Simulation summary

P-4m2 AlInAs2(100) [zincblende (110)] on P63/m Ba4Ta2O9(10-10) by r²SCAN+rVV10 → work of separation (WoS) 0.96 J m-2, shortest nearest-neighbor distance across the interface 1.77 Å, interfacial dipole shift 2.61 eV
Pd2Si(11-21) [P-62m]/NdRhO3(011) [Pnma] stack by r²SCAN+rVV10 → shortest nearest-neighbor distance across the interface 1.64 Å, interfacial dipole shift 1.54 eV
MoPt9Zn2 (P4/mmm) by DFT (r2SCAN) → Mo spin moment magnitude (with SOC) 0.42 Bohr magnetons, total spin magnetization with SOC 0.46 μB per formula unit
MgO6Pt3 (Cmmm), 300 K by DFT (r2SCAN) → frequency below which phonons contribute 50% of κL 76 cm⁻¹, frequency below which phonons contribute 90% of κL 177 cm⁻¹
B2NP (P3m1) by DFT (PBEsol) → modulus of rigidity (Hill average) 190.8 GPa, Hill-averaged Young's modulus 444.7 GPa, elastic constant C11 459.2 GPa, elastic constant C12 89.33 GPa, elastic constant C13 62.69 GPa, elastic constant C33 664.8 GPa
CaSe(100) [Fm-3m] on a Cu2ZnSiTe4(001) [I-42m] substrate by r²SCAN+rVV10 with HSE06 band edges → valence-band offset (CaSe minus Cu2ZnSiTe4) -1.09 eV, conduction-band offset (CaSe minus Cu2ZnSiTe4) 0.879 eV
Hf6In2Rh (P-62m) by DFT (r2SCAN) → K0 121 GPa
CoIn (P6/mmm) by DFT (r2SCAN) → K0 101 GPa
C11H11BrO2S (P-1) by hybrid DFT (HSE06) → calculated minimum vertical gap between the valence and conduction bands 4.75 eV, calculated E_gap with SO coupling 4.74 eV
Au2Co5FeN2 (I4/mmm) by DFT (PBEsol) → calculated electronic band gap 0.00 eV
BiNiO6Y2 (P1) by r²SCAN+U+rVV10 → volume per atom 13.5 A^3/atom
Ru4Ti3Zn (P4/mmm) by DFT (r2SCAN) → elastic modulus c11 406 GPa, elastic modulus c12 136 GPa, elastic modulus c13 136 GPa, elastic modulus c33 366 GPa, elastic modulus c44 85.2 GPa, elastic modulus c66 105 GPa
Na2DyWO4(PO4) (Ibca) by DFT (r2SCAN) → electron density-of-states effective mass 4.1 m_e, CB effective density of states at room temperature 2.1e+20 per cm³, ΔE to next CB 0.00 eV, effective mass (holes) 12 m_e, hole density-of-states effective mass 13 m_e, Nv at room temperature 1.1e+21 per cm³
B4O7Sr (Pmn21) by DFT (r2SCAN) → K/μ 1.22, longitudinal wave speed cL 9.15 km s⁻¹, transverse speed of sound 5.73 km s⁻¹, Debye sound velocity vD 6.31 km s⁻¹, Debye temperature (ΘD) 924 K, κph,min 2.8 W/(m·K)
Sb31As12Se52Te5 glass by r²SCAN+rVV10 (remark: a learned potential made the glass) → volumetric mass density 5.11 g/cm3
Hf3O3N2 (Cm), electrons by HSE06 with spin–orbit coupling → largest ratio of power factor to scattering time at room temperature 11 ×10¹⁰ W/(m K² s), largest ratio of power factor to scattering time at 600 K 20 ×10¹⁰ W/(m K² s), largest ratio of power factor to scattering time at 900 K 28 ×10¹⁰ W/(m K² s)
ordered CaTe0.8S0.2 (Immm) by r²SCAN+rVV10 → energy above the hull (EAH) 41 meV/atom, cohesive energy (E_coh) 4.41 eV per atom, crystal density 4.10 g/cm3, SOC-corrected formation energy -1.990 eV per atom
AgAl3 (Cmcm) by DFT (PBEsol) → volume per atom 16.3 A^3/atom
AlBNP (Pmm2), -1% equibiaxial strain in (010) by DFT (PBEsol) → density of electronic states g(E) within roughly 0.2 eV on either side of the Fermi level 0.169 states/eV per atom, average Fermi velocity 8.441 10⁵ m/s, E_strain 1.139 meV/atom, average in-plane stress (tensile positive) -1.572 GPa
WIr2 (Cmcm) by DFT (r2SCAN) → net magnetic moment μ 0.00 μB per atom
AgMg3Sr4 (P4/mmm) by DFT (r2SCAN) → calculated electronic band gap 0.00 eV
In3La3Rh2 (C2/m) by DFT (r2SCAN) → net magnetic moment μ 0.00 μB per atom
LaO2ScSe (Cmcm), +2.4% axial strain in the [100] direction by hybrid DFT (HSE06) → calculated minimum direct band gap 3.113 eV, E_strain 4.406 meV/atom, uniaxial stress (tension positive) 3.429 GPa
Al8Pd4Sr (I4/mmm) by DFT (r2SCAN) → L* value 78, a* (CIELAB colour) -1, CIE b* 2, C* value in CIELAB color space 2